First-principles data

Crystal	Space group	Theory	Sommerfeld constant γ from r2SCAN [mJ/(mol K²)]
Sc4TaN5	C2/m, no. 12	r²SCAN with the coupling to phonons	6.82
TmZnGa	P6_3mc, no. 186	r²SCAN with the coupling to phonons	0.88